First-principles data

Pt₇Cu (Fm3̄m, no. 225) by DFT (r2SCAN) -> dimensionless electron–phonon coupling λel-ph 0.475, electron mean free path at 300 K 6.419 nm